DFT results

According to HSE06 + SOC, electrons in ilmenite-type LiNbO3 [R-3] has a Seebeck coefficient at 600 K (doping 1e+18 per cm³) of -843 μV/K, a Seebeck coefficient at 600 K (doping 1e+19 per cm³) of -645 μV/K, a Seebeck coefficient at 600 K (doping 1e+20 per cm³) of -446 μV/K and a Seebeck coefficient at 600 K (doping 1e+21 per cm³) of -247 μV/K. At the hybrid DFT (HSE06) level, NaZnZr$_{2}$F$_{11}$ [C2/m] shows an electronic permittivity of 2.13, a refractive index of 1.46, a birefringence of 0.016, a reflectance below the gap of 0.035 and an electronic polarisability of 13.9 Å³ per formula unit. According to PET-OMAD-S (machine-learned potential), In$_{6}$GaNAs$_{6}$ [R3m] has a lowest optical phonon at the zone centre (negative if imaginary) of -94.09 cm⁻¹. According to DFT (r2SCAN), CrFeNi2 [I-4m2] has an energy of formation of 0.01 eV/atom.